DFT results

SevenNet-l3i5 (machine-learned potential) run on trigonal Ta2NbCN2 (P3m1) finished: cell volume (6 atoms) = 67.20 Å³
GGA-PBEsol run on cubic Rb2LiPF6 (Fm-3m) finished: cell volume (Z = 4) = 562.8 Å³, volume per atom = 14.07 Å³
r²SCAN run on tetragonal Sc16MgAl47 (I4/mmm) finished: cell volume = 2195 Å³, number of atoms in the cell = 128, volume per atom = 17.15 Å³
GGA-PBE run on monoclinic ZnHgS2 (Cm) finished: cell volume = 559.5 Å³, number of atoms in the cell = 24
GAM run on Cu2CdIn2Se5 (Cm) finished: cell volume = 561.0 Å³, number of atoms in the cell = 20, volume per atom = 28.05 Å³
GGA-PBEsol run on La3Pd4Ga4 (Immm) finished: cell volume = 456.4 Å³, number of atoms in the cell = 22
r2SCAN+rVV10 run on IrIn16Sb16 (I-43m) finished: cell volume = 2224 Å³, number of formula units Z = 2
LDA run on cubic NbVMo2 (Fm-3m) finished: cell volume = 236.9 Å³, number of formula units Z = 4, volume per atom = 14.81 Å³
r²SCAN run on tetragonal YCuO2 (P4/mmm) finished: cell volume (Z = 1) = 47.12 Å³, volume per atom = 11.78 Å³
GGA-PBEsol run on cubic Cs2HgTe (Fm-3m) finished: cell volume = 675.9 Å³, number of formula units Z = 4
MACE-MPA-0 (machine-learned potential) run on monoclinic ZnHgSe2 (Cm) finished: cell volume = 434.1 Å³, number of atoms in the cell = 16, volume per atom = 27.13 Å³
r²SCAN run on orthorhombic MoZrV2Si4 (Pmm2) finished: cell volume (Z = 1) = 118.0 Å³, volume per atom = 14.76 Å³
r2SCAN+rVV10 run on CsCl-type NdMg finished: cell volume (2 atoms) = 58.30 Å³
r2SCAN+rVV10 run on monoclinic Ga2RuOS2 (Pc) finished: cell volume = 402.5 Å³, number of formula units Z = 4
PBE+D3(BJ) run on tetragonal Ga3P2Bi (I-4m2) finished: cell volume = 287.3 Å³, number of atoms in the cell = 12
GGA-PBE run on rhombohedral Ta4NbC5 (R-3m) finished: cell volume (hexagonal axes) = 337.1 Å³, number of atoms in the cell = 30